Simulation summary

formula	symmetry	method	calculated smallest same-k valence-to-conduction gap with SOC [eV]
Na2SnF6	P42/mnm	DFT-r2SCAN	6.21